DFT results

| Formula | Symmetry | Method | Remark | Result |
|---|---|---|---|---|
| Fe2Zn3 | P-3m1 | LDA (VWN) | another spin order may be lower | total magnetic moment 3.93 μB per formula unit |
| ZnMgAs₄ | #22 | r2SCAN meta-GGA | - | total spin moment 0.00 μB per formula unit |
| dolerophanite (Cu₂O₅S) | - | DFT (PBEsol) | in its own antiferromagnetic order | magnetic moment 0.00 μB per formula unit |
| Be₁₇W₂ | #166 | r2SCAN+rVV10 | - | total magnetic moment per formula unit 0.00 μB |
| NiAgEuP₂ | #119 | DFT (PBEsol) | another spin order may be lower | total magnetic moment 6.73 μB per formula unit |
| MnFeSn | Pnma | N12 | - | net moment 4.76 μB/formula unit |
| Ta₂SnO₆ | #162 | r2SCAN meta-GGA | - | net moment per formula unit 0.00 μB |
| WTeO₅ | #4 | r2SCAN+rVV10 | - | M_tot per f.u. 0.00 μB |
| KDyO2 | R-3m | optB86b-vdW | 4f moments left out | total spin moment 0.00 μB per formula unit |
| Ba5NiO2 | I4/mmm | r2SCAN meta-GGA | the magnetic order is undecided | net moment per formula unit 1.46 μB |
| vacancy-ordered double perovskite PbCs₂Cl₆ | - | r2SCAN+U | - | magnetic moment per formula unit 0.00 μB |
| ZrP | #225 | r2SCAN meta-GGA | - | net moment per formula unit 0.00 μB |
| Mo₂ErO₇ | #139 | r2SCAN meta-GGA | 4f moments left out | net magnetic moment 0.00 μB/formula unit |
| AlCuCo | #11 | DFT (PBEsol) | another spin order may be lower | M_tot per f.u. 1.3 μB |
| Cr₃Ti₃CN₅ | #156 | TASK | another spin order may be lower | M_tot per f.u. 8.61 μB |
| MnNb2O6 | C2/m | WC | other calculations of this phase find no net moment | magnetic moment 5.00 μB/formula unit |